First-principles data

Within HSE06 hybrid DFT, an aluminum interstitial in Al1 Ga1 Sb2 (#115) (remark: further charges may be stable) is found to have a transition level ε(+/0) measured down from the CBM of 0.01 eV. Within r2SCAN meta-GGA, Ba1 O6 Ru2 (#55) is found to have a me* (DOS) of 5.5 m₀, an effective DOS Nc (T = 300 K) of 3.2e+20 cm⁻³, a spacing of the two lowest conduction bands in the spin channel of the CBM of 0.00 eV, a mh of 2.1 m₀, a hole density-of-states effective mass of 3.3 m₀ and a valence band effective density of states Nv at 300 K of 1.5e+20 cm⁻³. N vacancy in C7H6Cl2N4 (P21/c) (site 4e at 0.23 0.74 0.64) was studied in r2SCAN+rVV10 with HSE06 band edges, where its E_ZPL (hole capture, initial charge -1) equals 3.09 eV, its Franck–Condon relaxation energy on hole trapping by the -1 charge state equals 0.23 eV, its mean phonon energy of the q → q + 1 hole-capture transition with q = -1 equals 107 meV, its crossing-point barrier for nonradiative multiphonon hole capture by the center in charge state -1 equals 8.87 eV, its luminescence band maximum for radiative capture of a hole by the defect with charge -1 equals 2.86 eV and its PL band width W(300 K) for hole capture by the -1 state equals 0.38 eV. LaRh2B2O (I4/mmm) (+3% shear strain between [110] and [001]) was studied in PET-MAD-S 1.6 (machine-learned potential), where its elastic strain energy equals 2.894 meV atom⁻¹ and its shear stress τ equals 2.480 GPa. ScAg3 (Pmmn) was studied in r2SCAN meta-GGA, where its lightness (L*) equals 77, its redness (a*) equals 1, its CIELAB b* (+ yellow, − blue) equals 13 and its C* equals 13. Within HSE06 hybrid DFT, Tl2PuI4Br2 (C2/m) is found to have a calculated minimum direct band gap of 1.50 eV. Al3 Pd4 (#148) was studied in r2SCAN meta-GGA (remark: elastically unstable), where its second-order elastic constant C11 equals 260 GPa, its second-order elastic constant C12 equals 146 GPa, its second-order elastic constant C13 equals 112 GPa, its second-order elastic constant C33 equals 284 GPa, its second-order elastic constant C44 equals 26.8 GPa and its second-order elastic constant C14 equals -22.5 GPa. Within r2SCAN meta-GGA, matlockite-type SrClF is found to have a gravimetric heat capacity at constant volume (298 K) of 0.490 kJ/(kg K).